Calculated properties

Task: estimate the PBE+D3(BJ) result for MgZnCl4 in C2/m.
Answer: volume of the unit cell 518.1 Å³ and number of atoms in the cell 24

Q: What does PBE+D3(BJ) give for the hafnium tin sulfide Hf2SnS6 in P-3m1, #164?
A: The unit-cell volume (9 atoms) is 196.8 Å³.

Task: estimate the MACE-MPA-0 (machine-learned potential) result for WVO4 in Cmmm (remark: not the ground state; doubtful: it relaxed to a cell whose proportions differ from the given one's by over 8%).
Answer: cell volume V (12 atoms) 138.6 Å³ and volume per atom 11.55 Å³

Q: What does DFT-r2SCAN give for wolframite-type MgMoO4?
A: The unit cell volume (Z = 2) is 130.2 Å³ and the volume per atom is 10.85 Å³.

Q: What does r²SCAN+rVV10 give for Pr2O2S in P-3m1, #164?
A: The volume of the unit cell (5 atoms) is 95.25 Å³ and the volume per atom is 19.05 Å³.

Task: estimate the DFT-PBEsol result for the Rh-Co compound RhCo in R-3m, #166.
Answer: volume of the unit cell (hexagonal axes, 6 atoms) 73.24 Å³

Q: What does WC give for the rubidium copper silver selenide RbCuAg2Se2 in C2/m, #12 (remark: doubtful: it relaxed to a cell whose proportions differ from the given one's by over 8%)?
A: The cell volume (12 atoms) is 335.4 Å³.

Q: What does SevenNet-l3i5 (machine-learned potential) give for AuGaSeS in C2?
A: The cell volume is 420.0 Å³, the number of atoms in the cell is 16 and the volume per atom is 26.25 Å³.